According to r2SCAN+rVV10, Rb2CuAsSe4 (space group Fddd) has a cell volume V of 1880 Å³ and a number of atoms in the cell of 64.

At the r2SCAN meta-GGA level, Ta4Fe5Zn (space group P4/mmm) shows a volume of the conventional unit cell (Z = 1) of 139.3 Å³.

According to PET-OMat-S (machine-learned potential), orthorhombic Ti₅Ir₆Zn (space group Immm) has a cell volume (24 atoms) of 358.2 Å³.

At the rVV10 level, tetragonal MgGeO₂ (space group P4/nmm) shows a volume of the unit cell (Z = 2) of 111.5 Å³.

According to r2SCAN meta-GGA, orthorhombic ZrNiSi (space group Pnma) has a cell volume (Z = 4) of 178.2 Å³ and a volume per atom of 14.85 Å³.

At the GGA-PBEsol level, rhombohedral Li₃AuF₆ (space group R3) shows a volume of the conventional unit cell (hexagonal axes) of 321.0 Å³ and a number of formula units Z of 3.

According to HSE06 hybrid DFT, Zr5SnN8 (space group F-43m) has a volume of the conventional unit cell (56 atoms) of 752.0 Å³.

According to GGA-PBE, monoclinic Na₄B₂O₅ (space group C2/c) has a unit cell volume (Z = 4) of 519.7 Å³.

According to r2SCAN-L, cubic MgYCo₄ (space group F-43m) has a conventional cell volume of 342.9 Å³ and a number of atoms in the cell of 24.

At the rVV10 level, rhombohedral SnTiPtSe₆ (space group R3) shows a volume of the unit cell (hexagonal axes) of 653.5 Å³ and a number of formula units Z of 3.

According to r2SCAN+rVV10, OsInGa2 (space group P-421m) has a cell volume V (16 atoms) of 308.2 Å³ and a volume per atom of 19.26 Å³.

At the GGA-PBEsol level, rhombohedral BiRuFe₂O₆ (space group R3) shows a cell volume (hexagonal axes) of 338.8 Å³, a number of formula units Z of 3 and a volume per atom of 11.29 Å³.

According to GGA-PBEsol, triclinic CsAsH (space group P-1) (remark: doubtful: it relaxed to a cell whose proportions differ from the given one's by over 8%) has a volume of the conventional unit cell of 164.2 Å³ and a number of formula units Z of 2.

According to r2SCAN meta-GGA, YGaO2S (space group P4mm) has a conventional cell volume of 77.31 Å³ and a number of atoms in the cell of 5.

At the r2SCAN+rVV10 level, CuGeAs2 (space group I-42d) shows a conventional cell volume of 336.0 Å³ and a number of atoms in the cell of 16.

According to r2SCAN meta-GGA, L12 TaCo3 (space group Pm-3m) has a unit-cell volume of 46.67 Å³ and a number of formula units Z of 1.